| compound | space group | theory | E_above_hull [meV per atom] | E_coh per atom [eV atom⁻¹] | DOS(EF) [per eV per atom] | γ_band [mJ/(mol K²)] | ρ [g cm⁻³] | spin-orbit-corrected formation energy per atom [eV atom⁻¹] |
|---|---|---|---|---|---|---|---|---|
| tetragonal Co2NiPt | I-4m2, No. 119 | r2SCAN | 31 | 5.03 | 0.69 | 6.52 | 12.82 | -0.083 |